Simulation summary

- hexagonal BTO, self-trapped electron: r²SCAN (remark: The perfect crystal gains by a distortion that a defect or a carrier set off in another calculation, so it is probably unstable at 0 K, and these numbers are for the undistorted form) polaron stabilization energy 0.09 eV, level position below the CBM 0.51 eV, energy cost of the lattice distortion 0.42 eV